Compound; Symmetry; Theory; Cell volume V [Å³]; Number of atoms in the cell
ordered Rb0.5K0.5NH2; No. 6; r2SCAN+rVV10; 109.8; 8